1. Ba2FePtO6 (space group R-3m): DFT-HSE06 maximum absolute site-projected moment within Fe spheres 3.88 μB, maximum absolute site-projected moment within Pt spheres 0.43 μB, maximum absolute site-projected moment within O spheres 0.23 μB
2. KPtO2 (space group No. 63): DFT-HSE06 maximum absolute site-projected moment within Pt spheres 0.33 μB, maximum absolute site-projected moment within O spheres 0.23 μB
3. In2UBr2Cl4 (space group No. 12): DFT-HSE06 maximum absolute site-projected moment within U spheres 1.88 μB
4. In4CrBr7 (space group No. 12): DFT-HSE06 maximum absolute site-projected moment within Cr spheres 3.29 μB
5. Rb2K3IrO6 (space group No. 12): DFT-HSE06 maximum absolute site-projected moment within Ir spheres 0.79 μB, maximum absolute site-projected moment within O spheres 0.23 μB
6. CsPbMn2Cl8 (space group No. 147): DFT-HSE06 maximum absolute site-projected moment within Mn spheres 4.21 μB, maximum absolute site-projected moment within Pb spheres 0.15 μB
7. SrLa2Fe3O9 (space group P21/c): DFT-HSE06 maximum absolute site-projected moment within Fe spheres 3.94 μB, maximum absolute site-projected moment within O spheres 0.10 μB
8. CsCdRuCl6 (space group C2): DFT-HSE06 maximum absolute site-projected moment within Ru spheres 0.76 μB